Computed values

Task: estimate the r²SCAN+U result for NaFeAl4O8 (space group P2/m).
Answer: unit cell volume (56 atoms) 545.4 Å³